{"compound": "C22H18O2", "space_group": "P-1", "system": "at 4 GPa", "method": "r²SCAN+D3(BJ)", "remark": "doubtful: the cell isn't fully relaxed", "hole mass (harmonic mean over directions) [m_e]": 2.877}